Computed values

Calculations on MnAlSi (No. 151) (spin-paired calculation) with GGA-PBE yield a calculated minimum direct energy gap of 0.48 eV.

With rev-vdW-DF2, we obtain for NaMgSb (P4/nmm) a calculated energy gap of 1.07 eV.

With GFN1-xTB (tight binding), we obtain for 2H-SiC ((10-10) plane strained biaxially by -2.25%) a calculated energy gap of 2.69 eV. In experiments on unstrained SiC (2H, P63mc), the band gap is 3.2 eV.

Calculations on TaPb4Se2 (No. 164) with r2SCAN+rVV10 yield a mass per unit volume of 10.37 g/cm3, an E_hull (compound itself excluded from the hull) of 28 meV atom⁻¹, an E_coh of 4.15 eV per atom and a DOS(E_F) of 0.52 per eV per atom.